* hexagonal Pt2Si3 (P6_3/mmc, hexagonal): r2SCAN, harmonic lowest zone-center optical phonon frequency from r2SCAN (imaginary modes shown as negative) -27 cm^-1, maximum Γ-point phonon frequency ω_max (r²SCAN, no non-analytic term correction) 346 cm^-1, lowest phonon frequency at cell-doubling wave vectors from r2SCAN (negative values denote imaginary modes) -24 cm^-1, r2SCAN most negative phonon frequency (0 if no imaginary modes) -27 cm^-1, maximum phonon frequency (r2SCAN) 409 cm^-1